First-principles data

Within r2SCAN meta-GGA, Sc6ZnBi2 (space group #189) is found to have a T_MF of 931 K, a Curie–Weiss temperature of 917 K and a bandwidth of the spin-wave dispersion of 870 meV. (NH4)2Cu(PO3F)2·2H2O (space group #12) was studied in r2SCAN+U+rVV10, where its T_MF equals 33 K, its Curie–Weiss temperature equals -33 K, its bandwidth of the spin-wave dispersion equals 17 meV and its maximum magnon propagation speed equals 14 km s⁻¹. Within r2SCAN+U, Cu9O2(PO4)4(OH)2 (space group #2) is found to have a T_MF of 74 K, a Curie–Weiss temperature of -55 K and a bandwidth of the spin-wave dispersion of 43 meV. Within r2SCAN meta-GGA, Ti2Co3Zn2 (space group #166) is found to have a T_MF of 230 K. C16H20Co3N14O12 (space group #2) was studied in r2SCAN+rVV10, where its T_MF equals 64 K, its Curie–Weiss temperature equals 64 K and its bandwidth of the spin-wave dispersion equals 22 meV. Within r2SCAN meta-GGA, Sr2Ag(AsO4)2 (space group C2/m) is found to have a T_MF of 142 K, a Curie–Weiss temperature of -150 K, a bandwidth of the spin-wave dispersion of 76 meV and a maximum magnon propagation speed of 61 km s⁻¹. Within r2SCAN meta-GGA, Sr3NiIr2O9 (space group #164) is found to have a T_MF of 740 K, a Curie–Weiss temperature of 672 K and a bandwidth of the spin-wave dispersion of 405 meV. Within r2SCAN+U, Ag2FeF5 (space group #71) is found to have a T_MF of 199 K, a Curie–Weiss temperature of -205 K, a bandwidth of the spin-wave dispersion of 20 meV and a maximum magnon propagation speed of 12 km s⁻¹. CoAgZn2 (space group #123) was studied in r2SCAN meta-GGA (remark: With all its spins parallel, the crystal lies 89 meV per spin above this order in r2SCAN, which is far less than in the model. So its spins don't follow the model, and none of these values can be relied on), where its T_MF equals 675 K, its Curie–Weiss temperature equals -875 K, its bandwidth of the spin-wave dispersion equals 292 meV and its maximum magnon propagation speed equals 98 km s⁻¹.